crystal	symmetry	theory	critical temperature Tc (Coulomb pseudopotential μ* = 0.10, 4f moments excluded) [K]	critical temperature Tc (Coulomb pseudopotential μ* = 0.16, 4f moments excluded) [K]
ErMgSn	I4/mmm, tetragonal	r²SCAN	0.00	0.00